Au₂Ga₂SeS₃ (space group C2, #5) was studied in DFT (r2SCAN), where its electron mass (at 14° from the normal to the ab plane) equals 0.15 m_e, its electron mass (along b) equals 0.27 m_e and its electron mass (at 14° from a) equals 0.45 m_e.
Ba4Sn3VO12 (space group I4/mmm) was studied in r²SCAN+U, where its electron mass (in the ab plane) equals 13 m_e and its electron mass (along c) equals 6.2 m_e.
Within DFT (r2SCAN), Hf₂FePtSb₂ (hafnium iron platinum antimonide) (space group I4̄2d, #122) is found to have an electron mass (in the ab plane) of 2.0 m_e and an electron mass (along c) of 2.1 m_e.
NiGaF₆ (nickel gallium fluoride) (space group R3̄, #148) was studied in r²SCAN+U, where its electron mass (in the ab plane) equals 16 m_e.
Within DFT (r2SCAN), Cs₅AmO₆ (cesium americium oxide) (space group C2/m, #12) is found to have an electron mass (at 3° from [101]) of 8.2 m_e, an electron mass (along b) of 17 m_e and an electron mass (along [10−1]) of 20 m_e.
Within r²SCAN+rVV10, RaGa₂Br₆ (radium gallium bromide) (space group R3, #146) is found to have an electron mass (in the ab plane) of 1.1 m_e and an electron mass (along c) of 3.0 m_e.
Within DFT (r2SCAN), MgCd₂ZnO₄ (magnesium cadmium zinc oxide) (space group Imma, #74) is found to have an electron mass (along b) of 0.21 m_e, an electron mass (along c) of 0.21 m_e and an electron mass (along a) of 0.21 m_e.
Within r²SCAN+rVV10, CsTlNbCl₆ (cesium thallium niobium chloride) (space group C2/c, #15) is found to have an electron mass (at 12° from the normal to the bc plane) of 5.3 m_e, an electron mass (at 12° from c) of 13 m_e and an electron mass (along b) of 16 m_e.